Calculated properties

compound & symmetry & functional & effective density of states for holes at T = 300 K [per cm³] & splitting between the top valence band and the next same-spin band [eV] & E$_{VBM}$ − E$_{VBM}$(opposite spin) [eV] \\
\hline
Nd7VO4Se8 & Pbam & r²SCAN & 5.5e+20 & 0.00 & 0.81 \\
Li$_{3}$Fe$_{2}$(AsO$_{4}$)$_{3}$ & P2$_{1}$/c, monoclinic & r²SCAN+U & 6.1e+20 & 0.00 & 0.06 \\
Ba7Ta3O15 & P1 & r²SCAN & 7.5e+20 & 0.00 & 0.01 \\
Gd$_{5}$Lu$_{3}$O$_{12}$ & I2$_{1}$2$_{1}$2$_{1}$, orthorhombic & r²SCAN & 2.5e+20 & 0.00 & 0.09 \\
LiPuF$_{6}$ & R-3, rhombohedral & r²SCAN & 3.6e+21 & 0.00 & 1.27 \\
CsCuICl$_{6}$ & P1, triclinic & r²SCAN+rVV10 & 2.1e+20 & 0.25 & 0.19 \\
Ba$_{4}$CaU$_{3}$O$_{12}$ & C2/m, monoclinic & r²SCAN+U & 6.8e+20 & 0.00 & 2.68 \\
C7H5FeNO5 & P21/c & r²SCAN+rVV10 & 7.6e+20 & 0.00 & 1.37 \\
K2MoCl2F4 & C2/m & r²SCAN+U & 5.7e+20 & 0.00 & 1.30 \\